First-principles data

formula & symmetry & theory & result & observed \\
\hline
Pd3MgLa2Ge4 & P-4m2 & r²SCAN & shear modulus of elasticity 42.3 GPa; E 111 GPa; Poisson's coefficient ν 0.32; ρ 7.55 g/cm^3; hydrostatic bulk modulus 101 GPa; universal anisotropic index 0.46 & - \\
InScSeS & R3m & r²SCAN & shear modulus of elasticity 20.0 GPa; E 49.4 GPa; Poisson's coefficient ν 0.24; ρ 4.60 g/cm^3; hydrostatic bulk modulus 30.3 GPa; universal anisotropic index 1.1 & - \\
niobium(IV) bromide & C2/m & r2SCAN+rVV10 & shear modulus of elasticity 10.3 GPa; E 26.2 GPa; Poisson's coefficient ν 0.27; ρ 4.77 g/cm^3; hydrostatic bulk modulus 16.6 GPa; universal anisotropic index 2.6 & NbBr4 (phase not stated): density = 4.72 g/cm³ \\
MoLiO2 & C2/m & r2SCAN+U & shear modulus of elasticity 42.8 GPa; E 113 GPa; Poisson's coefficient ν 0.32; ρ 5.53 g/cm^3; hydrostatic bulk modulus 101 GPa; universal anisotropic index 1.1 & - \\
Ga3Pd & Cmcm & r²SCAN & shear modulus of elasticity 31.7 GPa; E 86.0 GPa; Poisson's coefficient ν 0.36; ρ 7.88 g/cm^3; hydrostatic bulk modulus 97.7 GPa; universal anisotropic index 3.0 & - \\
Ru4MgSi3 & P4/mmm & r²SCAN & shear modulus of elasticity 125 GPa; E 320 GPa; Poisson's coefficient ν 0.28; ρ 8.38 g/cm^3; hydrostatic bulk modulus 242 GPa; universal anisotropic index 0.11 & - \\
Ag2Te2Se & C2/m & r2SCAN+rVV10 & shear modulus of elasticity 6.8 GPa; E 19.7 GPa; Poisson's coefficient ν 0.45; ρ 7.07 g/cm^3; hydrostatic bulk modulus 58.1 GPa; universal anisotropic index 2.1 & - \\
Zr4Co2In5 & P2/m & r²SCAN & shear modulus of elasticity 60.7 GPa; E 151 GPa; Poisson's coefficient ν 0.25; ρ 7.86 g/cm^3; hydrostatic bulk modulus 99.5 GPa; universal anisotropic index 0.19 & - \\
Mn2YGe2 & I4/mmm & r²SCAN & shear modulus of elasticity 51.3 GPa; E 128 GPa; Poisson's coefficient ν 0.25; ρ 6.31 g/cm^3; hydrostatic bulk modulus 84.7 GPa; universal anisotropic index 0.01 & density = 6.63 g/cm³ (ThCr2Si2 type, powder, 293 K, from lattice constants, neutron diffraction) \\
C14H10N2O & P-1 & r2SCAN+rVV10 & shear modulus of elasticity 5.0 GPa; E 13.3 GPa; Poisson's coefficient ν 0.34; ρ 1.44 g/cm^3; hydrostatic bulk modulus 12.0 GPa; universal anisotropic index 5.4 & - \\
Rh2Mg3Si & Fd-3m & r²SCAN & shear modulus of elasticity 58.2 GPa; E 149 GPa; Poisson's coefficient ν 0.28; ρ 5.28 g/cm^3; hydrostatic bulk modulus 113 GPa; universal anisotropic index 0.00 & - \\
Sc3SbS6 & C2/m & r2SCAN+rVV10 & shear modulus of elasticity 39 GPa; E 96 GPa & - \\
Ti4BaN6 & Cmcm & r²SCAN & shear modulus of elasticity 114 GPa; E 289 GPa; Poisson's coefficient ν 0.26; ρ 5.43 g/cm^3; hydrostatic bulk modulus 202 GPa; universal anisotropic index 0.24 & - \\
HgPd5Se & P4/mmm & r²SCAN & shear modulus of elasticity 43 GPa; E 117 GPa & - \\
Sc2Co5GaB2 & P4/mbm & r²SCAN & shear modulus of elasticity 117 GPa; E 290 GPa; Poisson's coefficient ν 0.24; ρ 7.13 g/cm^3; hydrostatic bulk modulus 186 GPa; universal anisotropic index 0.02 & - \\
InMg4Ca5 & P4/mmm & r²SCAN & shear modulus of elasticity 17.6 GPa; E 43.9 GPa; Poisson's coefficient ν 0.24; ρ 2.24 g/cm^3; hydrostatic bulk modulus 28.6 GPa; universal anisotropic index 3.0 & - \\
Ru8Tl8O27 & P-4m2 & r²SCAN & shear modulus of elasticity 81 GPa; E 208 GPa & - \\
Rh16Sr5O32 & P1 & r²SCAN & shear modulus of elasticity 81 GPa; E 210 GPa & - \\
BeTe & F-43m & r2SCAN+rVV10 & shear modulus of elasticity 43 GPa; E 104 GPa & - \\
Al4AuPtSr2 & Amm2 & r²SCAN & shear modulus of elasticity 38.5 GPa; E 95.4 GPa; Poisson's coefficient ν 0.24; ρ 6.18 g/cm^3; hydrostatic bulk modulus 58.1 GPa; universal anisotropic index 0.67 & - \\
Bi3Ba5F & Pnma & r2SCAN+rVV10 & shear modulus of elasticity 17 GPa; E 43 GPa & - \\
A15 V3Sb & - & r²SCAN & shear modulus of elasticity 86.3 GPa; E 225 GPa; Poisson's coefficient ν 0.30; ρ 7.73 g/cm^3; hydrostatic bulk modulus 188 GPa; universal anisotropic index 0.40 & - \\
benitoite-type BaSi4O9 & - & r²SCAN & shear modulus of elasticity 81.7 GPa; E 207 GPa; Poisson's coefficient ν 0.27; ρ 3.80 g/cm^3; hydrostatic bulk modulus 146 GPa; universal anisotropic index 0.07 & - \\
Sc6C2NS2 & C2/m & r²SCAN & shear modulus of elasticity 88.0 GPa; E 212 GPa; Poisson's coefficient ν 0.21; ρ 3.57 g/cm^3; hydrostatic bulk modulus 120 GPa; universal anisotropic index 0.08 & - \\